Computed values

crystal & symmetry & theory & remark & result \\
\hline
C5H6N2O2 & Ibam & r2SCAN+rVV10 & - & average QTAIM atomic volume of C 7.8 Å^3; average QTAIM atomic volume of H 5.4 Å^3; average QTAIM atomic volume of O 16.7 Å^3; average QTAIM atomic volume of N 12.0 Å^3 \\
Ca2BiMnO6 & Cmc2_1, no. 36 & r2SCAN+U & - & modulus of rigidity (G) 32.8 GPa; elastic modulus (E) 85.4 GPa; ν 0.30; ρ_calc 5.04 g/cm3; bulk modulus (K) 67.0 GPa; universal anisotropy index A^U 1.3 \\
HgBiAs & Cmcm, no. 63 & r2SCAN+rVV10 & - & modulus of rigidity (G) 14.8 GPa; elastic modulus (E) 39.9 GPa; ν 0.34; ρ_calc 10.1 g/cm3; bulk modulus (K) 41.6 GPa; universal anisotropy index A^U 7.3 \\
LiAg2Sb & Fm-3m, no. 225 & G₀W₀@r2SCAN & - & excited-electron lifetime at 2 eV from one-shot GW 11.4 fs; inelastic mean free path (IMFP) of 2 eV electrons from G₀W₀ 9.0 nm; inelastic mean free path (IMFP) of 5 eV electrons from G₀W₀ 3.3 nm; τ_h at 2 eV (G₀W₀) 10.7 fs; G0W0 hole inelastic mean free path at 2 eV 10.0 nm \\
Ag2BiSbTe4 & I-4m2, no. 119 & r2SCAN+rVV10 & - & bandwidth of hyperbolic dispersion 0.00 eV; mean imaginary part of the interband dielectric function from 800 to 2500 nm 54 \\
Cs3GaP2 & P2_1/c, no. 14 & r2SCAN+rVV10 & - & heat of formation -0.60 eV per atom \\
MnFeO(BO3) & Pnma, no. 62 & r2SCAN+U & - & main component V_zz of the EFG tensor at B 2.70 ×10²¹ V/m²; electric field gradient asymmetry η at the boron nucleus 0.23; absolute value of the nuclear quadrupole coupling constant of boron 2.65 MHz; highest ν_NQR(B) 1.34 MHz \\
CaSc2HfS6 & R3, no. 146 & r²SCAN & signs depend on the cell's orientation & d11 -3.0 pC/N; d14 1.3 pC/N; d15 -2.5 pC/N; d22 -0.8 pC/N; d31 -1.0 pC/N; d33 2.2 pC/N \\